DFT results

r2SCAN+rVV10 run on orthorhombic Sr2GaSnBi (#59) finished: bulk modulus = 36 GPa